First-principles data

Ni3Cu2Al [P-3m1] by DFT-r2SCAN => energy above hull (E_hull) 48 meV/atom, cohesive energy per atom 4.46 eV/atom, N(EF) 0.59 per eV per atom, bare linear specific-heat coefficient γb 8.34 mJ/(mol K²), mass per unit volume 8.20 g/cm^3